Crystal & Symmetry & Theory & Net magnetic moment per formula unit [μB] \\
\hline
NbTh$_3$N$_6$ & Cmc2$_1$ & DFT-r2SCAN & 0.97 \\